compound & symmetry & theory & result \\
\hline
UHf$_{3}$C$_{4}$ & R$\bar{3}$m, #166 & r2SCAN & elongation of the equilibrium crystal habit 1.01; flatness of the Wulff polyhedron 1; Wulff-shape surface energy Σγ_hkl A$_{hkl}$/ΣA_hkl 1.67 J/m^2; formation energy E$_{f}$ of 5 nm NPs -0.664 eV/atom; sphericity (Wulff construction) 0.81 \\
MgNbPt$_{2}$ & P4/mmm, #123 & r2SCAN & elongation of the equilibrium crystal habit 1; flatness of the Wulff polyhedron 1.15; Wulff-shape surface energy Σγ_hkl A$_{hkl}$/ΣA_hkl 1.90 J/m^2; formation energy E$_{f}$ of 5 nm NPs -0.570 eV/atom; sphericity (Wulff construction) 0.94 \\
HfZrAs & Pnma, #62 & r2SCAN & elongation of the equilibrium crystal habit 1.08; flatness of the Wulff polyhedron 1.05; area fraction of the dominant facet family in the Wulff shape 32 %; Wulff-shape surface energy Σγ_hkl A$_{hkl}$/ΣA_hkl 1.707 J/m^2; formation energy E$_{f}$ of 5 nm NPs -0.718 eV/atom; sphericity (Wulff construction) 0.95 \\
YIr$_{4}$B$_{4}$ & P4$_{2}$/n, #86 & r2SCAN & elongation of the equilibrium crystal habit 1.18; flatness of the Wulff polyhedron 1; area fraction of the dominant facet family in the Wulff shape 27 %; Wulff-shape surface energy Σγ_hkl A$_{hkl}$/ΣA_hkl 1.98 J/m^2; formation energy E$_{f}$ of 5 nm NPs -0.426 eV/atom; sphericity (Wulff construction) 0.95 \\
Ti$_{4}$N$_{5}$ & I4/m, #87 & r2SCAN+rVV10 & elongation of the equilibrium crystal habit 1.01; flatness of the Wulff polyhedron 1; area fraction of the dominant facet family in the Wulff shape 50 %; Wulff-shape surface energy Σγ_hkl A$_{hkl}$/ΣA_hkl 1.623 J/m^2; formation energy E$_{f}$ of 5 nm NPs -1.654 eV/atom; sphericity (Wulff construction) 0.86 \\